Computed values

Within Boltzmann equation in r2SCAN, with Y's mass set to 138.9, Y2Pt2O7 in Fd-3m (temperature: 300, mass of: Y, mass: 138.9) is found to have a wave-like tunneling fraction of the lattice thermal conductivity at 300 K from the Boltzmann transport equation in r2SCAN with the mass of one element altered of 2.00 %, a Γ_4ph/Γ_total of heat-carrying phonons at 300 K (r2SCAN, BTE, mass of one element changed) of 5.0 %, a κ-weighted median phonon MFP at 300 K with mass substitution on one element (Boltzmann transport, r2SCAN meta-GGA) of 201.5 nm, a κ_ph,a (300 K, r2SCAN BTE, modified mass for one atomic species) of 18.93 W/(m·K), a r2SCAN lattice thermal conductivity κ_lat in the b direction at 300 K from the Boltzmann transport equation with one element's mass altered of 18.93 W/(m·K) and a κ_ph ∥ c (300 K, phonon BTE, DFT-r2SCAN, modified mass for one element) of 18.93 W/(m·K).